compound	symmetry	theory	result
intermetallic Mg8Cu2AlZn	P422	HSE06	cell volume 232.6 Å³; number of atoms in the cell 12
NbTe2Cl2	C2/m	r2SCAN+D3(BJ)	cell volume (20 atoms) 555.3 Å³; volume per atom 27.76 Å³